When MnAu₂ in #139 is calculated with DFT-r2SCAN, the unit cell volume is 100.6 Å³, the number of formula units Z is 2 and the volume per atom is 16.76 Å³. We ran DFT-r2SCAN on Ce2UAs2N2 in C2/m and found that its volume of the unit cell (14 atoms) is 292.6 Å³. When Hf3Co2NiSi3 in P3m1 is calculated with DFT-r2SCAN, the volume of the conventional unit cell is 145.2 Å³ and the number of formula units Z is 1. When RbMn₄As₃ in #160 is calculated with r²SCAN+rVV10, the volume of the unit cell (hexagonal axes) is 545.5 Å³ and the number of atoms in the cell is 24. When Ag4Zn2Si2S5O3 in P1 is calculated with DFT-PBEsol, the unit cell volume is 277.6 Å³ and the number of atoms in the cell is 16. When MnFeF₆ in #14 is calculated with r²SCAN+U, the unit cell volume (16 atoms) is 200.0 Å³. When Ti₇Ru in #139 is calculated with DFT-PBEsol, the cell volume V is 252.8 Å³ and the number of formula units Z is 2. When BeZn3Se3Te in Pmm2 is calculated with DFT-PBEsol, the volume of the conventional unit cell is 177.7 Å³, the number of formula units Z is 1 and the volume per atom is 22.21 Å³. We ran PET-OMat-S (machine-learned potential) on Cd₂PbHg₃S₃Se₃ in #157 and found that its volume of the unit cell is 359.9 Å³, its number of formula units Z is 1 and its volume per atom is 29.99 Å³. When PtPd₂GaAl₂ in #65 is calculated with DFT-PBE, the volume of the unit cell is 177.4 Å³ and the number of atoms in the cell is 12. When Mg₂Al₂Te₂Se₃ in #12 is calculated with r²SCAN+D3(BJ), the conventional cell volume is 453.7 Å³ and the number of formula units Z is 2. We ran DFT-HSE06 on TlAlSe₂ in #140 and found that its unit-cell volume (Z = 4) is 428.5 Å³. When ScAu₄In in #65 is calculated with DFT-r2SCAN, the volume of the conventional unit cell (12 atoms) is 221.7 Å³ and the volume per atom is 18.48 Å³. When elemental selenium (Se) in #221 is calculated with optB86b-vdW, the unit cell volume is 22.40 Å³ and the number of atoms in the cell is 1. We ran HSE06+D3 on Y₂SSe₂ in #166 and found that its conventional cell volume (hexagonal axes, 15 atoms) is 412.3 Å³. We ran PBE+D3(BJ) on MoSSe in P63mc and found that its cell volume V is 110.3 Å³ and its number of formula units Z is 2. When MnRu₃B₂C₂ in #187 is calculated with SevenNet-l3i5 (machine-learned potential), the unit-cell volume is 79.99 Å³ and the number of formula units Z is 1. When InGa₅As₆ in #115 is calculated with DFT-r2SCAN, the cell volume (12 atoms) is 283.8 Å³. When KAgO in F-43m is calculated with DFT-PBEsol, the cell volume is 214.1 Å³ and the number of atoms in the cell is 12. When ZnHg₄S₂Se₃ in #119 is calculated with DFT-r2SCAN, the cell volume (20 atoms) is 533.4 Å³ and the volume per atom is 26.67 Å³. We ran r²SCAN+rVV10 on tetragonal CsPb2Cl5 in I4/mcm and found that its cell volume is 947.2 Å³ and its number of atoms in the cell is 32. We ran CHGNet 0.3.0+D3(BJ) (machine-learned potential) on Ba₂YGaTe₅ in #36 and found that its conventional cell volume (Z = 4) is 1224 Å³ and its volume per atom is 34.00 Å³. We ran DFT-PBEsol on CsRbK₂Ca₄As₄ in #107 and found that its conventional cell volume is 813.2 Å³ and its number of atoms in the cell is 24. We ran DFT-r2SCAN on FeScO3 in P63cm and found that its volume of the conventional unit cell (Z = 6) is 331.2 Å³ and its volume per atom is 11.04 Å³.